Compound  Symmetry  System  Theory  Remark  Result
Ba4TiSb4  P42/nmc  Sn-for-Sb substitution (Sn(Sb))  DFT-HSE06  -  transition level above valence band (+1/0) 0.21 eV; transition level below conduction band (+1/0) 0.87 eV; transition level above valence band (0/-1) 0.72 eV; transition level below conduction band (0/-1) 0.36 eV
Sr2Ni4Ga3  Cmce  -  DFT-r2SCAN  -  energy of formation -0.25 eV/atom
V2FeCo9  P4/mmm  -  r2SCAN + SOC  -  spin magnetisation 1.10 T
Sr3Os2O9  R-3m  -  DFT-r2SCAN  -  states at the Fermi level 0.42 per eV per atom
Ca4Mn2O7  Cmce  -  r2SCAN+U  -  field gradient Vzz (Ca) -3.96 ×10²¹ V/m²; field gradient's asymmetry (Ca) 0.50; quadrupole coupling size (Ca) 3.91 MHz; highest NQR line (Ca) 0.816 MHz; field gradient Vzz (Mn) -2.64 ×10²¹ V/m²; field gradient's asymmetry (Mn) 0.83
Li4RhO4  P-1  -  DFT-r2SCAN  -  energy above hull 0.0 meV/atom; cohesive energy 4.29 eV/atom; density 3.54 g/cm³
Ca4SiN4  P21/c  -  DFT-HSE06  -  electronic permittivity 4.86; refractive index 2.21; birefringence 0.058; reflectance below the gap 0.141; electronic polarisability 18.0 Å³ per formula unit
Au3Ni4In2  C2/m  -1% biaxial strain in the (001) plane  DFT-HSE06  -  density of states within about 0.2 eV of the Fermi level 0.274 states/eV per atom; energy relative to the unstrained cell 2.547 meV/atom; mean in-plane stress, positive in tension -2.745 GPa
LiZn2AlSe4  I-4  on the lattice of LiCd2AlSe4  DFT-HSE06  -  elastic Debye temperature 271.0 K
wurtzite ZnO  P63mc  S on O's site  DFT-HSE06  the host may rearrange around S_O(+2)  net spin moment (charge +2) 0 μB
Cd3Ga2Te6  C2  (21-1) facet  DFT-r2SCAN  -  surface energy 0.31 J/m2
LaGa4Al2  Immm  -  DFT-r2SCAN  -  wavelength (dip in reflectance) 440 nm; reflectance (dip in reflectance) 59 %
Sm4Pd10In21  C2/m  -  DFT-r2SCAN  -  absorption of a small sphere in water (400 to 700 nm) 15 μm²/μm³; absorption of a small sphere in water (700 to 1350 nm) 4.6 μm²/μm³
NiWS4  Ibam  -  r2SCAN+rVV10  -  energy of formation -0.43 eV/atom
Cu2FeSe4  Imma  -  DFT-r2SCAN  -  plasma frequency 2.19 eV; rms Fermi velocity 2.89 ×10⁵ m/s; resistivity times mean free path 31.1 ×10⁻¹⁶ Ω m²; lowest plasma frequency 2.00 eV; highest plasma frequency 2.37 eV; resistivity times mean free path along best axis 28.5 ×10⁻¹⁶ Ω m²
DyLuNi2Ga4  Amm2  -  MACE-MPA-0 (machine-learned potential)  not the ground state  volume 16.9 Å³/atom